r2SCAN+rVV10 predicts that Na2InPuBr6 (R3) has a net spin moment of 0.5 μ_B/atom.